* monoclinic SnTaNbO6 in Cm, valence-band holes: HSE06 + SOC thermoelectric power at room temperature and a carrier density of 1e+18 cm⁻³ 684 uV/K, thermoelectric power at room temperature and a carrier density of 1e+19 cm⁻³ 485 uV/K, thermoelectric power at room temperature and a carrier density of 1e+20 cm⁻³ 289 uV/K, thermoelectric power at room temperature and a carrier density of 1e+21 cm⁻³ 106 uV/K
* orthorhombic ZrS3 in Cmcm, substitutional As on the S site, site 8g at 0.2 0.91 0.25: DD-RSH-CAM acceptor level (0/-) above E_v 1.40 eV, acceptor level (0/-) below E_c 0.70 eV
* Lu2Ru1.75Ti0.25O7 in Fd-3m, randomly mixed alloy: r2SCAN meta-GGA mixing enthalpy 3.8 meV per atom, regular solution parameter Ω 0.192 eV per shared site, net spin magnetic moment per atom 0.00 μB/atom, ρ_calc 8.53 g/cc, unit-cell volume increase over the Vegard value 0.0 %
* ThTa2O7 in C2/m: r2SCAN meta-GGA average on-site harmonic force constant for thorium 259 N/m, average on-site harmonic force constant for tantalum 522 N/m, average on-site harmonic force constant for oxygen 230 N/m
* tetragonal Fe6GaGe in P4/mmm: r2SCAN meta-GGA a 3.654 Å, cell length c 7.287 Å, ρ_calc 8.150 g/cc, mean nearest-neighbour distance 2.580 Å
* monoclinic SnGeS3 in P2_1/c, free carriers (electrons): r²SCAN + SOC thermoelectric power at 900 K and a carrier density of 1e+18 cm⁻³ -733 uV/K, thermoelectric power at 900 K and a carrier density of 1e+19 cm⁻³ -535 uV/K, thermoelectric power at 900 K and a carrier density of 1e+20 cm⁻³ -339 uV/K, thermoelectric power at 900 K and a carrier density of 1e+21 cm⁻³ -153 uV/K
* rhombohedral ordered Ga0.8Al0.2N in R3m: GFN1-xTB (tight binding) lowest zone-center optical phonon frequency (negative if imaginary) 63.96 cm^-1
* CuAu-type CuInS2: r2SCAN meta-GGA mean energy of the filled sulfur 3p states measured from the valence band edge -4.09 eV
* tetragonal CuAuSb in P4/nmm: r2SCAN meta-GGA ħω_p (intraband, unscreened) 7.18 eV, smallest principal Drude plasma energy ħω_p 6.73 eV, energy of the lowest-lying plasmon 13.79 eV, localised surface plasmon Q factor (−ε_1/ε_2) for 633 nm light 0.51, solar absorptivity of the opaque material 29 %, VLT (10 nm film) 17 %
* cubic NbN(100) on orthorhombic SrSi6N8(100): r²SCAN+rVV10 (remark: this method failed a lab check: work of separation) separation work 1.96 J/m2
* 2D heterostructure InSe/MoS2: r²SCAN+rVV10 E_bind 14.26 meV/Å^2, interfacial distance 3.489 Å, interfacial dipole shift -0.008 eV
* cubic Ge(111) on tetragonal Ca4Sb2O(001): r²SCAN+rVV10 separation work 0.964 J/m2, minimum interfacial distance 2.82 Å, interface dipole (ID) 1.95 eV
* Nb3GaSi in Cmmm: r2SCAN meta-GGA mean Bader atomic volume of niobium 16.0 Å^3, mean Bader atomic volume of gallium 16.8 Å^3, mean Bader atomic volume of silicon 16.8 Å^3
* SrCaAu2Ga2 in P-3m1, -3% uniaxial strain along [0001]: r2SCAN meta-GGA mean transverse strain ε_trans 0.755 %
* Ti4WN5 in I4/m: r2SCAN meta-GGA ρ_calc 7.72 g/cc, E_coh 6.63 eV per atom, total density of states (TDOS) at E_F 0.41 per eV per atom
* BaTb2NiO5 in Immm: r²SCAN+U elastic tensor component C11 290 GPa, elastic tensor component C12 57.1 GPa, elastic tensor component C13 114 GPa, elastic tensor component C22 278 GPa, elastic tensor component C23 73.4 GPa, elastic tensor component C33 255 GPa